LiAg2Si (space group Fm-3m) was studied in r2SCAN, where its unit cell volume equals 242.3 Å³, its number of formula units Z equals 4 and its volume per atom equals 15.14 Å³.
Within r2SCAN, CuLa2Sb4 (space group P-4m2) is found to have a volume of the unit cell (Z = 1) of 196.1 Å³.
Within r2SCAN, Ti5W2HfC8 (space group C2/m) is found to have a volume of the unit cell of 334.8 Å³ and a number of formula units Z of 2.
MgPdInSb3 (space group P3m1) was studied in r²SCAN+rVV10, where its cell volume equals 323.6 Å³, its number of formula units Z equals 2 and its volume per atom equals 26.97 Å³.